Computed values

According to PET-OMat-S (machine-learned potential), a neutral Rh vacancy in B20 RhSi in P213 (32-atom cell, Si-rich) has a formation energy of 0.19 eV. At the DFT-PBE level, a Hf_Ge^{0} center in tetragonal Hf2Ge in I4/mcm, tetragonal (under -2% of biaxial strain in the (001) plane, 24-atom cell, Ge-rich) shows a formation energy of 4.75 eV. At the SevenNet-l3i5 (machine-learned potential) level, an O_i^{0} center in orthorhombic CdZnO2 in Pmm2, orthorhombic (under +1% of biaxial strain in the (100) plane (on the ordered crystal's own axes), 32-atom cell, from the pure elements) shows a formation energy of 1.24 eV. At the DFT-PBE level, a neutral In vacancy (4-fold site) in In2CS in R3m (28-atom cell, from the pure elements) shows a formation energy of 2.32 eV.